formula; symmetry; system; functional; remark; result
cubic K3MoF6; Fm-3m; -; HSE06 hybrid DFT; -; sizes of the largest moments within atomic spheres (Mo) 1.73 μB
orthorhombic GdIr3Pt2; Cmmm; -; MACE-MPA-0 (machine-learned potential); -; volume 17.9 Å³/atom
amorphous 29.9Ta2O5·40.3TiO2·29.9PbO; -; -; r2SCAN+rVV10; "a learned potential made the glass; this method failed its lab check; its conductivities tend to be low"; "Allen-Feldman thermal conductivity (100 K) 0.315 W/(m K); Allen-Feldman thermal conductivity (150 K) 0.431 W/(m K); Allen-Feldman thermal conductivity (200 K) 0.516 W/(m K); Allen-Feldman thermal conductivity (250 K) 0.578 W/(m K); Allen-Feldman thermal conductivity (400 K) 0.682 W/(m K); Allen-Feldman thermal conductivity (500 K) 0.716 W/(m K)"
tetragonal Ca8AuAs5; I-4; -; r2SCAN+rVV10; -; "electron mass (in the ab plane) 1.7 m_e; electron mass (along c) 2.8 m_e"
Na2ScPaS4; P2/m; -; r2SCAN meta-GGA; -; volume 21.6 Å³/atom
YMoN3; C2/c; electrons; HSE06 + spin-orbit coupling; -; "Seebeck coefficient at 300 K (doping 1e+18 per cm³) -636 μV/K; Seebeck coefficient at 300 K (doping 1e+19 per cm³) -439 μV/K; Seebeck coefficient at 300 K (doping 1e+20 per cm³) -251 μV/K; Seebeck coefficient at 300 K (doping 1e+21 per cm³) -99 μV/K"
tetragonal TiTaPd6; P4/mmm; -; r2SCAN meta-GGA; -; states at the Fermi level 0.74 per eV per atom
orthorhombic Au3P; Pmmn; -; r2SCAN meta-GGA; -; "width of hyperbolic range 0.00 eV; mean interband ε2 from 800 to 2500 nm 35"
orthorhombic CsBaVS4; Pnma; -; r2SCAN and r2SCAN+rVV10; -; static dielectric constant 9.6
Sc2OSe2; C2/m; at 600 K; r2SCAN meta-GGA; -; "frequency below which heat is carried in 100 nm grains (50%) 77 cm-1; frequency below which heat is carried in 100 nm grains (90%) 211 cm-1"
trigonal Ba2Mg12Sn7; P-3; -; r2SCAN meta-GGA; -; "elastic constant (C11) 91.5 GPa; elastic constant (C12) 24.4 GPa; elastic constant (C13) 17.1 GPa; elastic constant (C33) 88.8 GPa; elastic constant (C44) 28.9 GPa; elastic constant (C14) -1.0 GPa"
CoTi2O5; Cmcm; -; r2SCAN+U; -; "mean Bader basin volume (Co) 9.9 Å³; mean Bader basin volume (Ti) 7.0 Å³; mean Bader basin volume (O) 13.6 Å³"
orthorhombic MgSn3Br8; C222; -; r2SCAN+rVV10 shifted to the HSE06 gap; -; "refractive index at 589 nm (along a) 3.04; refractive index at 589 nm (along b) 2.31; refractive index at 589 nm (along c) 3.03"
AlN; -; complex formed by C on the N site and C on the N site; HSE06 hybrid DFT; C_N–C_N(+4) may not be converged; binding energy (positive if they attract) (C_N(+1) + C_N(+3) → C_N–C_N(+4)) 3.64 eV
hexagonal YGaO3; P63cm; neutral vacancy on the O sublattice, Wyckoff position 4b at (1/3, 2/3, 0.26), in the O-rich limit; r2SCAN meta-GGA; -; "unrelaxed formation energy 5.38 eV; change of net moment 0.0 μB"
La(0001) [P63/mmc] on a BaS(100) [Fm-3m] substrate; -; -; r2SCAN+rVV10; -; "shortest distance across 2.91 Å; interface dipole 1.27 eV"
trigonal BaPdSbO6; P312; -; r2SCAN meta-GGA; -; "shear modulus 23.2 GPa; Young's modulus 64.3 GPa; Poisson ratio 0.39; density 5.49 g/cm³; hydrostatic bulk modulus 88.4 GPa; universal anisotropy index 6.9"
ZnMoF5; C2/c; -; r2SCAN+U; -; "mean Bader basin volume (Zn) 9.2 Å³; mean Bader basin volume (Mo) 13.3 Å³; mean Bader basin volume (F) 14.7 Å³"
monoclinic Ba7Au2N2; C2/m; -; r2SCAN meta-GGA; -; "mean Bader charge (Ba) 0.99 e; mean Bader charge (Au) -1.59 e; mean Bader charge (N) -1.89 e"
SiS2; -; 2D slab, bilayer, 0° twist, S over deeper-lying S; HSE06+D3; -; "calculated smallest direct gap 2.945 eV; binding energy of the two layers 0.235 J/m²"
orthorhombic K3Lu(BO3)2; Pnnm; -; HSE06 hybrid DFT; -; "calculated least direct gap 4.90 eV; calculated band gap with spin-orbit coupling 4.91 eV"
Tl2NiGeO5; P-1; -; r2SCAN+U; -; calculated least direct gap 0.43 eV
tetragonal ZrO2; P42/nmc; Li hopping between interstitial positions, tetragonal, +1 charge state; r2SCAN meta-GGA; "The r2SCAN search in the smaller supercell gave a path whose top lies 1.9 eV above this path's highest saddle in that same cell; r2SCAN's barrier changed by +1.64 eV from the smaller supercell to the larger, so it may not be converged in the cell's size; With this defect the whole of the smaller supercell can distort from the tetragonal structure, and fall in r2SCAN by 0.6 eV"; migration barrier (in all three dimensions) 2.11 eV
ordered inverse spinel Mn2TiO4; -; calculated at 300 K; r2SCAN+U; -; "frequency below which heat is carried in 100 nm grains (50%) 66 cm-1; frequency below which heat is carried in 100 nm grains (90%) 168 cm-1"
tetragonal Sr2CaSbN(0 0 1) slab; P4/mmm; outermost layer half a plane of Sr2N, subsurface CaSb, from the bulk band edges; r2SCAN+rVV10; -; surface ionization energy 1.95 eV
hexagonal LaY2In6; P6/mmm; -; r2SCAN meta-GGA; -; "unscreened plasma energy of free electrons 4.10 eV; least unscreened plasma energy over polarisations 3.65 eV; lowest plasmon 12.63 eV; plasmonic quality −ε1/ε2 at 633 nm 0.12; sunlight absorbed by an opaque piece 39 %; daylight through a 10 nm film 20 %"
tetragonal SrRhZn3; P4/nmm; -; r2SCAN meta-GGA; -; "colour CIELAB (L*) 82; colour CIELAB (a*) -2; colour CIELAB (b*) 10; colour CIELAB (C*) 10"
Pb6SeTe5; Pmmm; Sb substituting for Te (site 3 of 3), 1 in 10; HSE06 hybrid DFT; -; "calculated widest gap near the Fermi level 0.663 eV; calculated gap between filled and empty levels 0.000 eV"
rhombohedral HgCd2NpO6; R3; -; HSE06 hybrid DFT; -; calculated least direct gap 3.01 eV
Ba2Ga3Si; Fmmm; -; r2SCAN meta-GGA; -; "permittivity at 633 nm (ε1) 4.3; permittivity at 633 nm (ε2) 16"
tetragonal BaAuIn2Sn; I4mm; -; r2SCAN+rVV10; -; "shear modulus 23 GPa; Young's modulus 60 GPa"
Tc5FeRh2; Amm2; -; r2SCAN meta-GGA; -; "largest atomic moment 2.56 μB; magnetisation 0.00 T; size of the spin polarisation at Fermi level 0.00 %; lead of parallel spins over the best other order -67 meV per magnetic atom"